Calculated properties

1. Bi3S5 [C2/m]: r2SCAN+rVV10 unit-cell volume 1561 Å³, number of formula units Z 8
2. Cs8Pb7SnO12 [Pm]: hybrid DFT (HSE06) cell volume V (Z = 1) 826.0 Å³
3. HfTiCSb [P-6m2]: DFT (r2SCAN) unit-cell volume 129.2 Å³, number of atoms in the cell 8
4. CrPd6Cu [P4/mmm]: DFT (r2SCAN) conventional cell volume (8 atoms) 115.5 Å³
5. Au2ZnGa2 [P-3m1]: DFT (r2SCAN) cell volume V (5 atoms) 89.15 Å³
6. Ba2SrI6 [P-62m]: vdW-DF-cx cell volume V (9 atoms) 348.4 Å³
7. CaCu2O4 [I41/a]: r2SCANh unit cell volume 303.2 Å³, number of formula units Z 4, volume per atom 10.83 Å³
8. brownmillerite dicalcium aluminate: hybrid DFT (HSE06) volume of the conventional unit cell (36 atoms) 406.1 Å³
9. Al2NP [R3m]: PET-MAD-S 1.6 (machine-learned potential) volume of the unit cell (hexagonal axes, 12 atoms) 178.7 Å³, volume per atom 14.90 Å³
10. V2CrFe [Fm-3m]: revTPSS cell volume (Z = 4) 185.5 Å³, volume per atom 11.60 Å³
11. C2H7NS [Cc]: PET-OMat-S+D3(BJ) (machine-learned potential) unit cell volume 409.6 Å³, number of formula units Z 4, volume per atom 9.310 Å³
12. magnesia: PET-MAD-S 1.6 (machine-learned potential) unit-cell volume (8 atoms) 74.23 Å³
13. MgCdGe2P3As [P1]: HISS conventional cell volume (8 atoms) 180.2 Å³
14. rhodium sesquisulfide [R-3c]: DFT (PBEsol) unit cell volume (hexagonal axes, Z = 6) 482.0 Å³
15. CsPd2Te3 [R-3m]: r2SCAN+rVV10 unit-cell volume (hexagonal axes) 1160 Å³, number of atoms in the cell 36, volume per atom 32.22 Å³
16. Sc2GaSi [Amm2]: DFT (r2SCAN) unit cell volume (Z = 2) 152.1 Å³
17. InFeIr2 [Pm-3m]: MACE-MPA-0 (machine-learned potential) unit-cell volume 249.0 Å³, number of atoms in the cell 16
18. HfZr2S6 [C2/m]: DFT (PBEsol) volume of the unit cell (Z = 2) 395.7 Å³
19. Sc2ZrFe2Ru4Sb3 [I4/mmm]: DFT (PBEsol) conventional cell volume (Z = 2) 370.1 Å³
20. Zr2CP [P4/mmm]: MACE-MPA-0 (machine-learned potential) volume of the conventional unit cell 63.46 Å³, number of formula units Z 1
21. La5ScP6 [C2/m]: PET-OMAD-S (machine-learned potential) volume of the conventional unit cell (24 atoms) 612.1 Å³
22. Cd4Zn2STe5 [P3m1]: DFT (r2SCAN) unit-cell volume 376.7 Å³, number of atoms in the cell 12, volume per atom 31.39 Å³
23. SeSnO4 [Cmmm]: PET-OMAD-S (machine-learned potential) cell volume V (Z = 2) 143.2 Å³
24. PrNi [Cmcm]: DFT (LDA) unit-cell volume (Z = 4) 164.9 Å³, volume per atom 20.61 Å³
25. NiAuSn8 [C222]: DFT (PBE) unit cell volume 505.2 Å³, number of formula units Z 2, volume per atom 25.26 Å³
26. Hf3W3C5 [Cm]: DFT (PBEsol) unit cell volume (Z = 2) 263.5 Å³
27. Rb2HgO2 [I4/mmm]: DFT (PBEsol) unit-cell volume 240.9 Å³, number of formula units Z 2
28. LiCrVF6 [P42nm]: DFT (PBE) volume of the unit cell (18 atoms) 207.4 Å³, volume per atom 11.52 Å³
29. LiMo3N4 [Pbcm]: DFT (r2SCAN) volume of the unit cell (32 atoms) 310.4 Å³
30. MnCo2Ni [P4/mmm]: DFT (LDA) (remark: not the ground state; doubtful) cell volume V (4 atoms) 39.14 Å³, volume per atom 9.784 Å³
31. CrCdSTe [P3m1]: PET-OMat-S (machine-learned potential) cell volume V 89.08 Å³, number of formula units Z 1, volume per atom 22.27 Å³
32. YAsSe [P4/nmm]: r2SCAN+rVV10 conventional cell volume 132.1 Å³, number of formula units Z 2